Formula	Symmetry	Theory	Result
barium magnesium zinc antimonide (BaMgZnSb₂)	I4̄m2, No. 119	r2SCAN meta-GGA	unit cell volume (Z = 2) 292.0 Å³
Sr2Mg12Sn7	I4/mmm	r2SCAN meta-GGA	unit cell volume 1131 Å³; number of formula units Z 2
Am₂(CO₃)₂(C₂O₄)·2H₂O	Amm2, No. 38	r2SCAN meta-GGA	unit cell volume (Z = 2) 607.6 Å³
cesium lithium protactinium telluride (CsLiPaTe₄)	P2₁/m, No. 11	r2SCAN+rVV10	unit cell volume 474.6 Å³; number of formula units Z 2
GaCrF6	R-3	r2SCAN meta-GGA	unit cell volume (hexagonal axes) 278.6 Å³; number of formula units Z 3; volume per atom 11.61 Å³
Ruddlesden–Popper Cs₂PbI₂Cl₂	-	r2SCAN+rVV10	unit cell volume 600.0 Å³; number of atoms in the cell 14
LiSO₃F	C2/m, No. 12	rVV10	unit cell volume 303.7 Å³; number of atoms in the cell 24
tin germanide (SnGe)	C2/m, No. 12	MACE-MPA-0 (machine-learned potential)	unit cell volume 189.7 Å³; number of atoms in the cell 8